DFT results

Calculations on a missing O atom in ordered Mg₀.₂Zn₀.₈O in P3m1 (Wyckoff position 1b at (1/3, 2/3, 0.82)) with r²SCAN with HSE06 band edges (remark: further charges may be stable) yield a transition level (2+/0) above Ev of 1.54 eV and a transition level (2+/0) below Ec of 1.18 eV.
With HSE, we obtain for an O self-interstitial in KAgO in I4/mmm an acceptor ionization energy (0/-) of 1.36 eV and an acceptor level (0/-) below Ec of 1.58 eV.
With r²SCAN with HSE06 band edges, we obtain for antisite As on the Sb sublattice in SbO(AsO₄) in P2₁2₁2₁ a donor level (+/0) above Ev of 1.09 eV and a donor ionization energy (+/0) of 2.88 eV.
With r²SCAN with HSE06 band edges, we obtain for O on the F site in Ba₂CaF₆ in Immm (8l site at (0, 0.23, 0.15)) an acceptor ionization energy (0/-) of 4.07 eV and an acceptor level (0/-) below Ec of 4.59 eV.